DFT results

r²SCAN gives NaCuO [P63/mmc] a volume of the unit cell of 255.1 Å³, a number of atoms in the cell of 18 and a volume per atom of 14.17 Å³. PBEsol predicts that In6AlN5Sb2 [R3m] has a unit cell volume (hexagonal axes) of 786.3 Å³ and a number of formula units Z of 3. SevenNet-l3i5 (machine-learned potential) gives tetragonal YOF a unit cell volume (Z = 2) of 82.90 Å³ and a volume per atom of 13.82 Å³. HSEsol predicts that Cd3ZnS4 [P-43m] has a cell volume of 185.3 Å³ and a number of atoms in the cell of 8. r²SCAN predicts that Mn4CuAl5 [P4/mmm] has a cell volume of 133.3 Å³, a number of atoms in the cell of 10 and a volume per atom of 13.33 Å³. MACE-MPA-0 (machine-learned potential) gives AgCl [P63mc] a volume of the conventional unit cell of 112.4 Å³, a number of formula units Z of 2 and a volume per atom of 28.09 Å³. r²SCAN gives Hf2CoIn [Fm-3m] a cell volume V (16 atoms) of 301.0 Å³. MACE-MPA-0 (machine-learned potential) gives Cu2ZnIn2Se5 [Cm] a unit cell volume (20 atoms) of 501.5 Å³.